First-principles data

Task: estimate the r2SCAN meta-GGA result for Ta6Mn5Fe (space group Immm, #71).
Answer: principal EFG component V_zz at the Fe site 0.77 ×10²¹ V/m² and Fe quadrupolar asymmetry parameter η_Q 0.04

Task: estimate the r2SCAN meta-GGA result for SrScNpO6 (space group P-31c, #163).
Answer: principal EFG component V_zz at the Sr site -0.72 ×10²¹ V/m², Sr quadrupolar asymmetry parameter η_Q 0.00, Sr NQCC (absolute value) 5.32 MHz, max. NQR freq. (Sr) 0.887 MHz, principal EFG component V_zz at the Sc site 1.96 ×10²¹ V/m² and Sc quadrupolar asymmetry parameter η_Q 0.00

Task: estimate the r2SCAN meta-GGA result for Hf4SnSi (space group P4/mcc, #124).
Answer: principal EFG component V_zz at the Si site 4.77 ×10²¹ V/m² and Si quadrupolar asymmetry parameter η_Q 0.00

Task: estimate the r2SCAN meta-GGA result for TaIr (space group P2_1/m, #11).
Answer: principal EFG component V_zz at the Ta site 5.71 ×10²¹ V/m², Ta NQCC (absolute value) 437 MHz and max. NQR freq. (Ta) 88.6 MHz